Calculated properties

rhombohedral TiSi3O8 (R-3m, no. 166)
functional: PBEsol
volume of the conventional unit cell (hexagonal axes): 1351 Å³
number of atoms in the cell: 72

CaLa5Sn3 (P63/mcm)
functional: r2SCAN
volume of the conventional unit cell: 580.7 Å³
number of atoms in the cell: 18

tetragonal Rh2Cu (I4/mmm, no. 139)
functional: SCAN
volume of the conventional unit cell (Z = 2): 77.61 Å³

triclinic Tl2NiAsF6 (P-1, no. 2)
functional: r²SCAN+U
volume of the conventional unit cell (Z = 1): 163.9 Å³

orthorhombic GdAl(BO3)2 (Ibam, no. 72)
functional: r2SCAN
volume of the conventional unit cell: 443.6 Å³
number of atoms in the cell: 40

hexagonal MnNbGaC (P-6m2, no. 187)
functional: PBEsol
volume of the conventional unit cell (8 atoms): 99.40 Å³

monoclinic K2VBr6 (C2/m, no. 12)
functional: vdW-DF2
volume of the conventional unit cell: 579.0 Å³
number of atoms in the cell: 18
volume per atom: 32.17 Å³

tetragonal Li2ICl (P4/mmm, no. 123)
functional: PBEsol
volume of the conventional unit cell: 86.17 Å³
number of atoms in the cell: 4

trigonal NaPdAu3C6N6 (P312, no. 149)
functional: MACE-MPA-0 (machine-learned potential)
remark: doubtful: it relaxed to a cell whose proportions differ from the given one's by over 8%
volume of the conventional unit cell (Z = 1): 320.6 Å³

tetragonal La5AgZn4 (P4/mmm, no. 123)
functional: PET-OMat-S (machine-learned potential)
volume of the conventional unit cell (Z = 1): 268.8 Å³

trigonal MgZn2S2Te (P3m1, no. 156)
functional: PBEsol
volume of the conventional unit cell (Z = 1): 139.0 Å³
volume per atom: 23.16 Å³

rhombohedral In4BAs4Sb (R3m, no. 160)
functional: PET-MAD-S 1.6 (machine-learned potential)
volume of the conventional unit cell (hexagonal axes): 790.8 Å³
number of formula units Z: 3

monoclinic Li5GeP3 (C2/c, no. 15)
functional: PBE
volume of the conventional unit cell: 600.6 Å³
number of atoms in the cell: 36

rhombohedral BiAlO3 (R3c, no. 161)
functional: r²SCAN+D4
volume of the conventional unit cell (hexagonal axes, Z = 6): 327.1 Å³

Na2AgP (Cmcm)
functional: PET-OMAD-S+D3(BJ) (machine-learned potential)
volume of the conventional unit cell: 315.4 Å³
number of formula units Z: 4

monoclinic TiMoAl4 (C2/m, no. 12)
functional: EAM (force field)
remark: doubtful: it relaxed to a cell whose proportions differ from the given one's by over 8%
volume of the conventional unit cell: 409.8 Å³
number of atoms in the cell: 24

tetragonal Ti5W4Al (P4/mmm, no. 123)
functional: SevenNet-l3i5 (machine-learned potential)
volume of the conventional unit cell (Z = 1): 160.3 Å³
volume per atom: 16.03 Å³

In2Al2As3Bi (Pm)
functional: PBEsol+D3(BJ)
volume of the conventional unit cell (8 atoms): 213.6 Å³
volume per atom: 26.70 Å³

monoclinic Cs3Li2CuSeS2 (P21/m, no. 11)
functional: rev-vdW-DF2
volume of the conventional unit cell (18 atoms): 508.0 Å³

trigonal tin monocarbide (P3m1, no. 156)
functional: PET-MAD-S 1.6+D3(BJ) (machine-learned potential)
volume of the conventional unit cell (Z = 5): 159.2 Å³

rhombohedral Pt2SbTe (R-3m, no. 166)
functional: r²SCAN+rVV10
volume of the conventional unit cell (hexagonal axes, Z = 6): 540.5 Å³
volume per atom: 22.52 Å³

LaLuO3 (P21/m)
functional: MACE-MPA-0 (machine-learned potential)
volume of the conventional unit cell (10 atoms): 146.2 Å³

LaPtGe (I41md)
functional: PBE
volume of the conventional unit cell (12 atoms): 279.8 Å³

GaAlB2N4 (Cm)
functional: r2SCAN
volume of the conventional unit cell: 132.9 Å³
number of atoms in the cell: 16
volume per atom: 8.309 Å³

tetragonal HfNbAg (P4/nmm, no. 129)
functional: HSE03
volume of the conventional unit cell: 114.0 Å³
number of atoms in the cell: 6
volume per atom: 18.99 Å³

tetragonal K2Nb5O8 (P4mm, no. 99)
functional: r2SCAN
volume of the conventional unit cell (Z = 1): 205.8 Å³

Fe3Ni4Hg (Pmmm)
functional: PET-OMat-S (machine-learned potential)
volume of the conventional unit cell (8 atoms): 98.86 Å³

GeSi2 (I41/amd)
functional: rSCAN
volume of the conventional unit cell: 251.3 Å³
number of formula units Z: 4

Hf3SnSe2S6 (C2/m)
functional: PBE+D3(BJ)
volume of the conventional unit cell (Z = 2): 546.9 Å³

Ta3Ga2 (P4/mbm)
functional: LDA
volume of the conventional unit cell (10 atoms): 159.3 Å³

hexagonal Ca2Ag (P-62m, no. 189)
functional: PET-OMat-S (machine-learned potential)
volume of the conventional unit cell (Z = 3): 279.3 Å³

Cs2MgCdAg2S4 (C222)
functional: r2SCAN
volume of the conventional unit cell: 563.6 Å³
number of formula units Z: 2